First-principles data

[LDA] Rb₂HgO₂ in I4/mmm, No. 139: volume of the conventional unit cell = 226.9 Å³, number of atoms in the cell = 10
[r2SCAN+U+rVV10] NaGdTi16Ge14O48 in R3: volume of the conventional unit cell (hexagonal axes) = 3202 Å³, number of formula units Z = 3, volume per atom = 13.34 Å³
[vdW-DF-cx] lanthanum triiodide (LaI₃) in R3̄, No. 148: volume of the conventional unit cell (hexagonal axes, Z = 6) = 1110 Å³, volume per atom = 46.24 Å³
[BLYP] Li3N in P6/mmm: volume of the conventional unit cell (4 atoms) = 44.48 Å³
[PBEsol] Nb₂Co₃Pd in C2, No. 5: volume of the conventional unit cell = 159.4 Å³, number of formula units Z = 2
[r2SCAN] TaNb₅AsBi₅ in Imm2, No. 44: volume of the conventional unit cell = 531.2 Å³, number of formula units Z = 2, volume per atom = 22.13 Å³
[r2SCAN] RbInSn in P4/nmm, No. 129: volume of the conventional unit cell (Z = 2) = 216.5 Å³
[GFN1-xTB (tight binding)] Sn₄Ge₇Si in P3m1, No. 156: volume of the conventional unit cell (Z = 1) = 320.0 Å³, volume per atom = 26.66 Å³
[HSE06] Co₂NbSi₃ in P4̄m2, No. 115: volume of the conventional unit cell = 82.03 Å³, number of atoms in the cell = 6
[HSE06] Bi12NiGa11O48 in Cmmm: volume of the conventional unit cell = 1672 Å³, number of atoms in the cell = 144
[HSE06] YTeF in P4/nmm, No. 129: volume of the conventional unit cell = 150.9 Å³, number of formula units Z = 2
[PET-OMATPES (a learned potential that was trained on r2SCAN), at its own relaxed structure and not DFT's] Na2WO4 in Fd-3m: volume of the conventional unit cell (Z = 8) = 748.2 Å³
[PET-OMAD-S (machine-learned potential)] Ba₃BiO in Pm3̄m, No. 221: volume of the conventional unit cell = 156.3 Å³, number of atoms in the cell = 5
[PBEsol] Cd₂HgSeTe₂ in I4̄m2, No. 119: volume of the conventional unit cell (12 atoms) = 387.3 Å³
[PBE+D3(BJ)] NbWSe4 in Cm: volume of the conventional unit cell = 242.9 Å³, number of atoms in the cell = 12
[PBEsol] Ba₂AlTe₄ in P2₁/m, No. 11: volume of the conventional unit cell (14 atoms) = 493.5 Å³
[PBE] NdTl in Cmcm, No. 63: volume of the conventional unit cell = 253.3 Å³, number of atoms in the cell = 8
[PBEsol] BeZnS₂ in P4̄m2, No. 115: volume of the conventional unit cell (Z = 1) = 66.18 Å³
[PBE] Co₃Fe₂Ni₅ in P4/mmm, No. 123: volume of the conventional unit cell = 113.0 Å³, number of atoms in the cell = 10
[r2SCAN+rVV10] Tl₄HgCl₄ in I4/m, No. 87: volume of the conventional unit cell = 623.2 Å³, number of atoms in the cell = 18
[Stillinger-Weber (force field)] Cd₃Zn₂S₃Se₂ in R3m, No. 160: volume of the conventional unit cell (hexagonal axes) = 720.5 Å³, number of atoms in the cell = 30, volume per atom = 24.02 Å³
[OFR2] RbKAuAs in P2₁/m, No. 11: volume of the conventional unit cell = 240.7 Å³, number of formula units Z = 2, volume per atom = 30.08 Å³
[r2SCAN] CaPdCd2 in Cmcm: volume of the conventional unit cell (Z = 4) = 355.2 Å³, volume per atom = 22.20 Å³
[PBEsol] La₁₂Zn₃Al in P4/mmm, No. 123: volume of the conventional unit cell = 458.1 Å³, number of atoms in the cell = 16, volume per atom = 28.63 Å³
[PBE] indium (In) in Pm3̄m, No. 221: volume of the conventional unit cell (1 atom) = 29.54 Å³
[WC] Cs₃GaCl₆ in Fm3̄m, No. 225: volume of the conventional unit cell = 1323 Å³, number of formula units Z = 4
[PBEsol] In₂GaN₃ in I4̄m2, No. 119: volume of the conventional unit cell (Z = 2) = 168.2 Å³, volume per atom = 14.02 Å³
[r2SCAN+U+rVV10] NbVCl₆ in R3, No. 146: volume of the conventional unit cell (hexagonal axes) = 561.6 Å³, number of formula units Z = 3
[r2SCAN+rVV10] CH₃EuO₇S in P4₃, No. 78: volume of the conventional unit cell (52 atoms) = 547.0 Å³
[r2SCAN] Li₂PdH₃ in Immm, No. 71: volume of the conventional unit cell = 109.6 Å³, number of atoms in the cell = 12
[optB86b-vdW] Tl₃GaS₃ in P1̄, No. 2: volume of the conventional unit cell (14 atoms) = 375.3 Å³
[HSE06] BiNbO4 in Cmc21: volume of the conventional unit cell (24 atoms) = 333.7 Å³, volume per atom = 13.91 Å³